DFT results

1. Y2Ag2Te (P-6m2, No. 187): DFT-LDA unit cell volume (5 atoms) 123.4 Å³, volume per atom 24.68 Å³
2. RhIr3O8 (Cmmm, No. 65): MACE-MPA-0 (machine-learned potential) volume of the unit cell (Z = 2) 265.5 Å³
3. Ni2ZrTe4 (P-3m1): r2SCAN+rVV10 unit-cell volume 153.8 Å³, number of atoms in the cell 7, volume per atom 21.97 Å³
4. In3Al3P2Sb4 (P3m1): r²SCAN unit-cell volume 348.5 Å³, number of atoms in the cell 12, volume per atom 29.04 Å³
5. Li24RhNb7O32 (Cm, No. 8): r²SCAN volume of the conventional unit cell 1178 Å³, number of atoms in the cell 128
6. HfSi (C2/c): r²SCAN unit cell volume 134.9 Å³, number of formula units Z 4
7. PdPt5 (Cmmm): r²SCAN cell volume 184.9 Å³, number of atoms in the cell 12, volume per atom 15.41 Å³
8. Cu2SiS3 (Imm2): r²SCAN cell volume V 209.2 Å³, number of formula units Z 2
9. Si17As12 (F-43m, No. 216): HSE unit cell volume 3065 Å³, number of atoms in the cell 116, volume per atom 26.42 Å³
10. Pb5S4Se (I4/mmm, No. 139): MACE-MPA-0 (machine-learned potential) volume of the unit cell 557.8 Å³, number of formula units Z 2
11. chalcopyrite lithium indium telluride (I-42d, No. 122): PBE0 unit-cell volume 529.6 Å³, number of formula units Z 4
12. hexagonal gadolinium oxide: r²SCAN cell volume (5 atoms) 70.98 Å³